r2SCAN+rVV10 gives tetragonal AgRuF6 (silver ruthenium fluoride) (P4_2/mcm, tetragonal) a mass density of 5.00 g/cm^3, an energy relative to the most stable decomposition products of -80 meV/atom and a cohesive energy E_c of 3.75 eV atom⁻¹. r2SCAN predicts that monoclinic GeSi2O6 (C2, monoclinic) has an E_form of -2.59 eV atom⁻¹. PBEsol gives wurtzite indium phosphide (P6_3mc, hexagonal) a lowest ω_opt(Γ) (< 0 if imaginary) of 52.03 cm⁻¹, a lattice thermal conductivity (κ_xx + κ_yy + κ_zz)/3 at 300 K of 57.65 W/mK, a κ_L (⊥ c, 300 K) of 58.46 W/mK, a phonon thermal conductivity along the c-axis at 300 K of 56.02 W/mK and a mean κ_lat of the monoisotopic crystal at T = 300 K of 58.10 W/mK. When InP (cubic, F-43m) is measured, the thermal conductivity is 68 W/(m K) (300 K) and the thermal conductivity is 70 W/(m K). When InP (zincblende, F-43m) is measured, the thermal conductivity is 68 W/(m K) (298 K). r2SCAN predicts that hexagonal intermetallic CaHg2Cd3 (P6/mmm, hexagonal) has an E_form of -0.21 eV atom⁻¹. HSE06 gives LuCu3Se2I2 (R3m) an E_form of -0.87 eV atom⁻¹. r2SCAN predicts that tetragonal lithium cyanamide (Li2CN2) (I4/mmm, tetragonal) (+1% strain applied along the [001] axis) has an effective mass of electrons of 0.71 mₑ. PBE predicts that tetragonal intermetallic Pd8Au (I4/mmm, tetragonal) has a calculated band-gap energy of 0.00 eV. r2SCAN+U predicts that AgCoF5 (P4/m) has a net magnetic moment μ of 0.00 μB per atom.